When SnGa7Ba2 (P-4m2) is calculated with PET-OMat-S (machine-learned potential), the volume of the conventional unit cell is 245.1 Å³ and the number of atoms in the cell is 10.